Computed values

| crystal | symmetry | system | method | result |
|---|---|---|---|---|
| KScSnBr6 | P-31c | - | HSE06 | theoretical least direct gap 3.68 eV; theoretical band gap with spin-orbit coupling 3.62 eV; theoretical least direct gap with spin-orbit coupling 3.62 eV |
| α-MgCl2 | R-3m | electrons | HSE06 with spin–orbit coupling | Seebeck coefficient at 900 K (doping 1e+18 per cm³) -510 μV/K; Seebeck coefficient at 900 K (doping 1e+19 per cm³) -315 μV/K; Seebeck coefficient at 900 K (doping 1e+20 per cm³) -137 μV/K |
| diamond cubic Si | - | substitutional Au next to substitutional N | HSE06 | binding energy (positive if they attract) (Fermi level at the valence band's top) 1.25 eV; binding energy (positive if they attract) (Fermi level at mid-gap) 1.72 eV; binding energy (positive if they attract) (Fermi level at the conduction band's bottom) 1.43 eV; binding energy (positive if they attract) (between neutral defects) 1.72 eV |
| Ga4N2PAs | P3m1 | P3m1 order with 40% unlike pairs | r2SCAN | volume 16.2 Å³/atom |
| Cd6NiO8 | Fm-3m | - | r2SCAN+U | mean Bader basin volume (Cd) 14.6 Å³; mean Bader basin volume (Ni) 6.9 Å³; mean Bader basin volume (O) 12.5 Å³ |
| KZn4(BO3)3 | P2/c | - | r2SCAN | mean electron mass 0.49 m_e |
| V5B6 | Amm2 | - | r2SCAN | work of adhesion to MgO(001) by r2SCAN 2.49 J/m²; wetting ratio with MgO(001) by r2SCAN 0.32 |
| LaZnAlGaGe | P4mm | 1 + 1 superlattice | r2SCAN | density of states within about 0.4 eV of the Fermi level 0.417 states/eV per atom |
| Sr6Ca3Ir | Cmcm | - | r2SCAN | mean Bader charge (Sr) 0.78 e; mean Bader charge (Ca) -0.55 e; mean Bader charge (Ir) -3.02 e |
| K2SmP2S7 | C2 | - | the study of doping limits (r2SCAN+rVV10, against HSE06's band edges) | n-type doping limit below the conduction-band bottom 1.20 eV; p-type doping limit above the valence-band top 0.66 eV |
| RbLuO2(10-14) (R-3m) on Cu2O(110) (Pn-3m), fit 2 | - | - | r2SCAN+rVV10 with HSE06 band edges | valence offset (film less substrate) -1.49 eV; conduction offset (film less substrate) 1.73 eV |
| CsAgIn2Br8 | P-3 | - | r2SCAN+rVV10 | mean Bader charge (Cs) 0.87 e; mean Bader charge (Ag) 0.55 e; mean Bader charge (In) 1.44 e; mean Bader charge (Br) -0.54 e |
| Pt7Pd | Fm-3m | at 3 GPa | r2SCAN | density of states within about 0.2 eV of the Fermi level 1.794 states/eV per atom |
| C14 TiZn2 | P63/mmc | - | PBEsol | shear modulus 73.5 GPa; Young's modulus 184 GPa |
| HfTiSe4 | P2/m | - | vdW-DF2 | lowest optical phonon at the zone centre (negative if imaginary) -112.2 cm⁻¹ |
| GaSb(100) (F-43m) on SrS2(001) (I4/mcm) | - | - | r2SCAN+rVV10 with HSE06 band edges | valence offset (film less substrate) 0.62 eV; conduction offset (film less substrate) -1.14 eV |